{"compound": "MgScNi4", "space_group": "F-43m, #216", "method": "r²SCAN", "unit-cell volume (Z = 4) [Å³]": 312.5, "volume per atom [Å³]": 13.02}
{"compound": "W9Tc11Zn3Si37", "space_group": "P4mm", "method": "r²SCAN", "unit cell volume [Å³]": 789.6, "number of formula units Z": 1, "volume per atom [Å³]": 13.16}